Computed values

PbNa2I4 (space group Cmmm), under biaxial strain of -2.4% in the (001) plane / DD-RSH-CAM / calculated lowest direct band-gap energy E_dir 4.483 eV
Sr4Ca3Sn3N2 (space group Cmmm) / r2SCAN / average net Bader charge per Sr atom 1.31 e / average net Bader charge per Ca atom 1.36 e / average net Bader charge per Sn atom -1.75 e / average net Bader charge per N atom -2.05 e
PbAg2SrCl6 (space group R-3), -1.5% strain applied along the [1-100] axis / r2SCAN / average volume per atom 29.2 Å³ per atom
HgAg2GeSe2S2 (space group Fmm2) / r2SCAN+rVV10 / per-atom electron population of the occupied Ge(4p) states 2.2 / per-atom electron population of the occupied Se(4p) states 4.7 / centre of gravity of the occupied Se 4p states with respect to the top of the valence band -2.92 eV / per-atom electron population of the occupied S(3p) states 4.8 / centre of gravity of the occupied S 3p states with respect to the top of the valence band -3.38 eV
Sn2YMg (space group P4/mmm), sheared by +0.75% between the [001] and [110] axes / PBEsol / lowest zone-centre optic mode frequency (negative when imaginary) 85.77 cm-1
Al2Zn2Ca (space group P4/nmm) / LDA (remark: doubtful) / D(E) averaged from about 0.2 eV below to about 0.2 eV above EF 0.337 states/eV per atom
Mg2CaBaSi2 (space group P-3m1) / r2SCAN / single-axis rms displacement u_rms (Ba, 0 K) 0.043 Å / single-axis rms displacement u_rms (Ca, 0 K) 0.056 Å / single-axis rms displacement u_rms (Mg, 0 K) 0.065 Å / single-axis rms displacement u_rms (Si, 0 K) 0.058 Å
Y2CuGa (space group P4/mmm) / r2SCAN / 4d-projected local density of states at the Fermi level per eV per yttrium atom 0.95 / 3d-projected local density of states at the Fermi level per eV per copper atom 0.14 / 4s-projected local density of states at the Fermi level per eV per gallium atom 0.019 / 4p-projected local density of states at the Fermi level per eV per gallium atom 0.41
TaTi2C3 (space group P-3m1) / r2SCAN / E_form -0.93 eV/atom
HfSr6O8 (space group Fm-3m) / HSE06 / calculated direct band gap 5.14 eV / theoretical density 5.33 g/cc / formation energy with respect to competing phases 11 meV/atom
Mo3P (space group I-42m) / r2SCAN / stiffness matrix element C11 395 GPa / stiffness matrix element C12 217 GPa / stiffness matrix element C13 192 GPa / stiffness matrix element C33 437 GPa / stiffness matrix element C44 98.1 GPa / stiffness matrix element C66 136 GPa
R-diniobium pentoxide, -1% strain applied along the [010] axis / TM / strain energy Es 1.017 meV/atom / σ (uniaxial, tension positive) -2.123 GPa
Sn2InNaBr8 (space group P2/m) / r2SCAN+rVV10 shifted to the HSE06 gap / b-axis refractive index at 589 nm 2.32 / RI at 589 nm (vibration direction 15° from a) 2.37 / principal index of refraction at λ = 589 nm with vibration direction 17° from c 2.44
Cd4MgTe5 (space group R3m) / r2SCAN+rVV10 / electron band mass 0.12 m_e
CdLiK2Br5 (space group Cmc21) / r2SCAN+rVV10 / E_form -1.62 eV/atom
dihafnium silicide (Hf2Si) (space group I4/mcm), (112) facet / r2SCAN+rVV10 / surface energy σ 2.64 J m-2
Al25Hf12.5O62.5 glass (at.%), B(i) / HSE06 (remark: this method failed its lab check; a learned potential made the glass) / site-to-site standard deviation of the ε(+3/+2) transition level relative to the valence band maximum 0.38 eV / site-to-site standard deviation of the ε(+2/+1) transition level relative to the valence band maximum 0.61 eV / site-to-site standard deviation of the ε(+3/+1) transition level relative to the valence band maximum 0.41 eV
CeBaI4 (space group C2/c) / r2SCAN+U / Bader volume averaged over Ba sites 29.3 Å3 / Bader volume averaged over Ce sites 24.6 Å3 / Bader volume averaged over I sites 48.6 Å3
amorphous InGaZnO4, Al on In's site, mean over sites, Fermi level at the valence band's top, against fcc Al and tetragonal In / r2SCAN (remark: the same calculation in HSE06 failed its lab check; a learned potential made the glass) / defect formation energy (q = +1) -3.35 eV / defect formation energy (q = 0) -3.36 eV
borane trimethylamine complex (C3H12BN) (space group P21/c) / r2SCAN+rVV10 / electron effective mass at 6° from [10−1] 1.5 m_e / electron effective mass along b 1.8 m_e / electron effective mass at 7° from [101] 3.1 m_e
2H-molybdenum(IV) telluride (space group P63/mmc), N(Te), at the defect's most favorable μ limit / r2SCAN+rVV10 with HSE06 band edges / formation energy E_f of the defect with charge 0 for a Fermi level at the top of the valence band 1.68 eV / formation energy E_f of the defect with charge -1 for a Fermi level at the top of the valence band 2.03 eV
α-Al11La3 / r2SCAN / imaginary part of the interband dielectric function at 0.5 eV 99 / imaginary part of the interband dielectric function at 0.75 eV 71 / imaginary part of the interband dielectric function at 1 eV 57 / imaginary part of the interband dielectric function at 1.25 eV 44 / imaginary part of the interband dielectric function at 1.5 eV 35 / imaginary part of the interband dielectric function at 2 eV 27
AgY3O6 (space group P-1) / r2SCAN / strongest infrared line wavenumber 331 cm-1 / IIR of the strongest band 1354 km/mol / sum of infrared (IR) band intensities 7936 km/mol / wavenumber of the highest-lying longitudinal polar phonon 655 cm-1
SnBaSeO6 (space group P312) / r2SCAN / theoretical density 5.332 g/cc / mean NN distance 1.941 Å / a 5.187 Å / unit-cell parameter c 5.760 Å / average Ba-site bond length (6 nearest neighbors) 2.691 Å